Simulation summary

Task: estimate the DFT (r2SCAN) result for indium arsenide (In3As2) [R-3m].
Answer: volume of the unit cell (hexagonal axes) 364.6 Å³, number of formula units Z 3 and volume per atom 24.31 Å³

Task: estimate the MACE-MPA-0 (machine-learned potential) result for lead metatantalate (PbTa2O6) [C2/m].
Answer: unit-cell volume (Z = 2) 276.8 Å³

Q: What does DFT (PBE) give for nantokite (cuprous chloride)?
A: The volume of the unit cell is 159.7 Å³ and the number of atoms in the cell is 8.

Q: What does r2SCAN+rVV10 give for indium monosulfide (InS) [Cm]?
A: The unit cell volume (64 atoms) is 1680 Å³.

Task: estimate the DFT (r2SCAN) result for NiPt2Zn intermetallic [P4/mmm].
Answer: unit cell volume (4 atoms) 54.29 Å³ and volume per atom 13.57 Å³

Q: What does hybrid DFT (HSE06) give for cesium rubidium bromide (Cs3RbBr8) [Cm]?
A: The volume of the unit cell is 1128 Å³, the number of atoms in the cell is 24 and the volume per atom is 47.01 Å³.

Q: What does SCAN give for Cs2CdGe3S8 [P2_12_12_1]?
A: The unit-cell volume is 1647 Å³, the number of formula units Z is 4 and the volume per atom is 29.41 Å³.

Task: estimate the PET-OMat-S (machine-learned potential) result for gallium aluminum indium antimonide (Ga2AlInSb4) [Pmm2].
Answer: cell volume 506.1 Å³ and number of formula units Z 2

Q: What does rev-vdW-DF2 give for CuAsH4 [Cmmm]?
A: The unit cell volume is 107.6 Å³ and the number of atoms in the cell is 12.

Task: estimate the HSEsol result for Ra2SbBr [R-3m].
Answer: volume of the conventional unit cell (hexagonal axes, 12 atoms) 537.7 Å³

Task: estimate the r2SCAN+rVV10 result for lithium strontium hafnium chloride (Li2SrHfCl8) [P-1].
Answer: unit-cell volume 309.0 Å³ and number of formula units Z 1

Task: estimate the DFT (PBEsol) result for hafnium titanium carbide (HfTiC) [Cmmm].
Answer: volume of the unit cell (Z = 4) 172.7 Å³

Task: estimate the DFT (LDA) result for tantalum diarsenide (TaAs2) [C2/m].
Answer: volume of the conventional unit cell 209.9 Å³, number of formula units Z 4 and volume per atom 17.50 Å³

Task: estimate the DFT (r2SCAN) result for YVFe2 intermetallic [P4/mmm].
Answer: unit-cell volume 65.56 Å³, number of atoms in the cell 4 and volume per atom 16.39 Å³

Task: estimate the DFT (PBEsol) result for strontium aluminum arsenide (Sr3Al2As4) [C2/m].
Answer: unit-cell volume 466.0 Å³ and number of atoms in the cell 18

Task: estimate the DFT (r2SCAN) result for Ti4NH3 [Cmmm].
Answer: unit cell volume (Z = 2) 147.5 Å³ and volume per atom 9.220 Å³

Task: estimate the DFT (LDA) result for Mg2LaAg [F-43m].
Answer: cell volume V (16 atoms) 363.6 Å³

Q: What does DFT (r2SCAN) give for Si39BC39As [P1]?
A: The conventional cell volume is 833.6 Å³ and the number of formula units Z is 1.

Q: What does HSE03 give for Pt2SiGe3 [P3m1]?
A: The volume of the conventional unit cell (6 atoms) is 128.8 Å³.

Q: What does r2SCAN+D4 give for lithium silver chloride (LiAgCl4) [C2/c]?
A: The volume of the unit cell (24 atoms) is 539.0 Å³.

Q: What does DFT (r2SCAN) give for hafnium copper tin antimonide (Hf3Cu3Sn3Sb) [R3c]?
A: The cell volume V (hexagonal axes) is 1151 Å³ and the number of formula units Z is 6.

Task: estimate the DFT (r2SCAN) result for boron phosphide (BP) [P3m1].
Answer: unit-cell volume 116.7 Å³, number of formula units Z 5 and volume per atom 11.67 Å³

Task: estimate the DFT (r2SCAN) result for Co3RuPtNi3 intermetallic [Fmmm].
Answer: volume of the conventional unit cell (64 atoms) 762.0 Å³

Task: estimate the PBE+D4 result for GaAlPSb [R3m].
Answer: conventional cell volume (hexagonal axes) 291.0 Å³ and number of formula units Z 3